First-principles data

Compound  Method  Remark  Specific mass [g cm⁻³]
amorphous As₂₁Ge₂₁S₅₈  r2SCAN+rVV10  a learned potential made the glass  3.06